DFT results

Formula	Space group	Case	Method	Remark	Result	measured
IrZnCu2O6	#1	-	r²SCAN+U	-	zz component of the Zn electric-field-gradient tensor in its principal axis system 6.62 ×10²¹ V/m²; η_Q(Zn) 0.50; unsigned quadrupole coupling constant (QCC) of Zn 19.5 MHz; highest ν_NQR(Zn) 5.61 MHz	-
Sn3Ca2O8	#186	-	r2SCAN meta-GGA	-	rms displacement of Ca along c at 298 K 0.096 angstrom; u_rms of Ca perpendicular to c at 298 K 0.082 angstrom; rms displacement of Sn along c at 298 K 0.088 angstrom; u_rms of Sn perpendicular to c at 298 K 0.062 angstrom; rms displacement of O along c at 298 K 0.099 angstrom; u_rms of O perpendicular to c at 298 K 0.082 angstrom	-
Rb3SbS4	#62	-	r²SCAN+rVV10	-	energy above the convex hull 0.0 meV/atom; atomisation energy per atom 3.29 eV atom⁻¹; density ρ 3.28 g/cm^3; spin-orbit-corrected formation energy per atom -1.084 eV atom⁻¹	-
PI5	#129	at 8 GPa	M06-SX	-	computed bandgap 0.00 eV	-
Ba2HoB2O6Cl	#11	-	r2SCAN meta-GGA	-	bulk-to-shear modulus ratio 2.32; longitudinal sound velocity v_L 4.86 km/s; v_t 2.54 km/s; Debye velocity 2.84 km/s; Θ_D 337 K; lower limit of lattice thermal conductivity 0.88 W/m·K	-
Sn2CdTe2Se	#5	-	r2SCAN meta-GGA	-	formation energy -0.35 eV atom⁻¹	-
UIrSn	P-62m	-	r2SCAN meta-GGA	-	energy above the convex hull 0.0 meV/atom; atomisation energy per atom 5.95 eV atom⁻¹; density ρ 14.16 g/cm^3; spin-orbit-corrected formation energy per atom -0.675 eV atom⁻¹	-
Sn2MnTe3	#62	-	r²SCAN+rVV10	-	energy above the convex hull 82 meV/atom; atomisation energy per atom 3.28 eV atom⁻¹; density ρ 5.84 g/cm^3; spin-orbit-corrected formation energy per atom -0.285 eV atom⁻¹	-
ScBiS2	#15	-	r²SCAN, for the best-conducting or the mean polarisation	above a zero of ε1 at 1.65 eV that is too damped to count	energy of the lowest-lying plasmon mode for the most conducting or the mean polarization 7.42 eV	-
ZnCs3H5	#140	electron transport	r²SCAN with spin–orbit coupling	-	maximum PF/τ at 300 K 11 ×10¹⁰ W/(m K² s); maximum PF/τ at 600 K 33 ×10¹⁰ W/(m K² s); maximum PF/τ at 900 K 60 ×10¹⁰ W/(m K² s)	-
GaKGeSe4	#82	-	HSE06 hybrid DFT	-	computed bandgap 2.78 eV	GaKGeSe4 (monoclinic): band gap = 2.32 eV
Fe3Ni7	C2/m	+4.5% biaxial strain in the (001) plane	r²SCAN+rVV10	-	N(E) within ~0.2 eV of E_F 0.573 states/eV per atom; spin polarization ratio near the Fermi energy -52.63 %; maximum local spin moment 3.257 μB	-
AlIn7Sb8	#216	-	r²SCAN+rVV10 and r²SCAN	-	square of the largest thickness-shear coupling factor k 0.4 %; maximum effective transverse piezoelectric coefficient e_31,f 0.13 C m⁻²; highest figure of merit for piezoelectric energy harvesting 0.1 GPa	-
amorphous Si87Y13 oxide	-	-	r²SCAN+rVV10	a learned potential made the glass	density ρ 2.601 g/cm^3; elastic modulus (E) 63.561 GPa; ⟨CN_cation⟩ 4.200; mean nearest-neighbour bond distance 1.731 angstrom; per-atom formation energy -3.049 eV atom⁻¹	-
InCaF5	#71	-	r2SCAN meta-GGA	-	bulk-to-shear modulus ratio 2.76; longitudinal sound velocity v_L 5.54 km/s; v_t 2.74 km/s; Debye velocity 3.07 km/s; Θ_D 358 K; lower limit of lattice thermal conductivity 0.94 W/m·K	-
Pt3NiMgS5O3	#8	-	r2SCAN meta-GGA	-	volume per atom 16.8 Å³ per atom	-
MnBaB2O5	#14	at T = 300 K	r²SCAN+U	-	cubic force at classical thermal amplitudes (% of harmonic) 14; percentage contribution of four-phonon processes to the scattering of heat-carrying phonons 7; percentage contribution of tunneling to thermal conductivity 13	-
CaSrS2	#129	-	r²SCAN+rVV10	-	minimum Ca–S interatomic distance 2.80 angstrom; minimum Sr–S interatomic distance 2.93 angstrom	-
FeAg2K3F9	#12	-	HSE06 hybrid DFT	-	computed bandgap 0.60 eV	-
NaSe	#64	-	GGA-PBEsol	-	bulk modulus 22 GPa	-
Ir3Zr2Hf	#71	-	r2SCAN meta-GGA	-	minimum Hf–Ir interatomic distance 2.71 angstrom; minimum Zr–Ir interatomic distance 2.75 angstrom	-
NiIr2	#71	-	r2SCAN meta-GGA	-	a-axis length 2.703 angstrom; cell length b 3.686 angstrom; unit-cell edge length c 7.849 angstrom; density ρ 18.81 g/cm^3; average nearest-neighbour interatomic distance 2.605 angstrom	-
MnMgGe2O6	#15	-	r²SCAN+U	-	elastic modulus c11 208 GPa; elastic modulus c12 83.2 GPa; elastic modulus c13 76.9 GPa; elastic modulus c22 172 GPa; elastic modulus c23 91.6 GPa; elastic modulus c33 244 GPa	-
Ti3Hf	#59	-	r2SCAN meta-GGA	metallic, and in good metals electrons carry most of the heat	bulk-to-shear modulus ratio 2.15; longitudinal sound velocity v_L 5.07 km/s; v_t 2.72 km/s; Debye velocity 3.03 km/s; Θ_D 341 K; lower limit of lattice thermal conductivity 0.83 W/m·K	-